| compound | symmetry | system | method | surface electron affinity [eV] |
|---|---|---|---|---|
| (111) BaSe2 surface | C2/c, No. 15 | Se termination above Ba, Se and Se, from the bulk band edges | HSE06 | 3.4 |